Simulation summary

At the DFT (r2SCAN) level, TiTe on a GaN(000-1) substrate shows a γ_int of -0.51 J/m2.

At the DFT (r2SCAN) level, SnInNaF6 (P4_2nm) shows a Bader volume averaged over Na sites of 8.7 Å³, a Bader volume averaged over In sites of 11.4 Å³, a Bader volume averaged over Sn sites of 21.0 Å³ and a Bader volume averaged over F sites of 17.1 Å³.

According to r2SCAN+rVV10, rhombohedral NiCl2(0001)/hexagonal MoSe2(0001) has a work of interfacial separation of 0.312 J/m2, a shortest distance across the interface of 3.80 Å and an interfacial dipole energy of -0.0678 eV.

At the hybrid DFT (HSE06) level, a H_O center in a-In0.1429Ga0.1429Zn0.1429O0.5714 (average over sites, Fermi level at the valence band maximum, referenced to the H2 and O2 molecules) (remark: this method failed its lab check; a learned potential made the glass; only 1 of 6 sites gave a value; the carrier often lies away from the defect) shows a ΔH_f of the defect, charge state -1 of 7.51 eV.

At the DFT (r2SCAN) level, Al2Nb5Sb (I4/mcm) shows a CIE L* of 77, an a* of 1, a CIELAB b* of 0.00 and a chroma C* of 1.

At the SevenNet-l3i5 (machine-learned potential) level, CoRb3H6 (Fm-3m) ((111) in-plane biaxial strain of -1.2%) shows a volume per atom of 16.2 Å³/atom.

According to r2SCAN+rVV10, Ag3(BF4)Te (P213) has a net magnetization of 0.00 Bohr magnetons per atom.

At the DFT (r2SCAN) level, Rh5Y2B2Sb (P4/mbm) shows a ⟨ε_2^inter⟩ (800–2500 nm) of 27.